Computed values

IrOsSb₄C₆O₆F₂₆ (P1, No. 1) by r2SCAN+rVV10 (remark: the magnetic order is undecided) → total spin moment 1.00 μB per formula unit
NiRh5Al4 (P4/mmm) by r2SCAN → total spin moment 1.8 μB per formula unit